Calculations on InCu2O4 (space group #88) with DFT (r2SCAN) yield a cell volume of 289.6 Å³, a number of atoms in the cell of 28 and a volume per atom of 10.34 Å³.

With hybrid DFT (HSE06), we obtain for InYF6 (space group #225) a conventional cell volume of 612.9 Å³ and a number of atoms in the cell of 32.

With r²SCAN+rVV10, we obtain for CCl2F2 (dichlorodifluoromethane) (space group #43) a unit cell volume of 751.2 Å³, a number of formula units Z of 8 and a volume per atom of 18.78 Å³.

Calculations on Ti3Bi2Sm2O12 (space group #139) with DFT (r2SCAN) yield a cell volume V (38 atoms) of 470.1 Å³ and a volume per atom of 12.37 Å³.

With PBE+D3(BJ), we obtain for TaWS2Se2 (space group #187) a unit-cell volume of 115.9 Å³ and a number of atoms in the cell of 6.

With PET-OMat-S (machine-learned potential), we obtain for NiS (nickel(II) sulfide) (space group #36) a conventional cell volume of 126.5 Å³ and a number of formula units Z of 4.

Calculations on CrTlO2Cl2 (space group #25) with vdW-DF2 yield a unit-cell volume (Z = 1) of 118.7 Å³.

Calculations on β-sodium disulfide with hybrid DFT (HSE06) yield a cell volume of 178.6 Å³, a number of atoms in the cell of 8 and a volume per atom of 22.32 Å³.

Calculations on CuLaP (space group #194) with DFT (PBEsol) yield a volume of the conventional unit cell (6 atoms) of 116.0 Å³ and a volume per atom of 19.34 Å³.

Calculations on PdCu3Ga3 (space group P63/m) with DFT (PBEsol) yield a cell volume (14 atoms) of 187.9 Å³.

Calculations on Ru6HfTa (space group #123) with HISS+SOC yield a cell volume (Z = 1) of 115.9 Å³.

Calculations on Sc2GaInN4 (space group #160) with PET-OMAD-S (machine-learned potential) yield a cell volume V (hexagonal axes, 24 atoms) of 331.1 Å³.